DFT results

With HSE06@PBE, we obtain for HfSnSi2O8 in I-4m2 a calculated electronic band gap of 4.76 eV. With r2SCAN, from the optical spectrum, we obtain for ScSe2S in Cmcm a plasma frequency of the conduction electrons of 7.49 eV.